Q: What does r2SCAN with spin–orbit coupling give for As1 Ge2 Hg2 P3 (C2) (remark: The undoped crystal's own electrons and holes change the coefficient by 10 μV/K or more up to 10¹⁸ per cm³ at 300 K, up to 10¹⁹ at 600 K and up to 10¹⁹ at 900 K, and the second set's often at heavier doping and lower temperature too. Those values, of which some even have their sign reversed, hang on the gap, and on giving electrons and holes the same relaxation time. r2SCAN usually makes a gap too narrow. HSE06 gives these bands a gap of 0.49 eV)?
A: The thermopower of the undoped material at 300 K assuming DOS-proportional scattering is -155 uV/K, the thermopower of the undoped material at 600 K assuming DOS-proportional scattering is -81 uV/K and the thermopower of the undoped material at 900 K assuming DOS-proportional scattering is -56 uV/K.

Q: What does PBEsol give for Al2 S1 Se3 Sn2 (Fmm2)?
A: The volume is 24.8 Å³/atom.